{"formula": "Fr2LiPuI6", "sg": "Fm-3m", "xc": "r2SCAN+U", "principal EFG component Vzz at the Fr site [×10²¹ V/m²]": -0.124, "(Vxx − Vyy)/Vzz at the Fr site": 0.00, "principal EFG component Vzz at the Li site [×10²¹ V/m²]": -0.012, "(Vxx − Vyy)/Vzz at the Li site": 0.00, "magnitude of the Li quadrupole coupling constant [MHz]": 0.012, "Li NQR frequency ν_NQR (highest line) [MHz]": 0.006}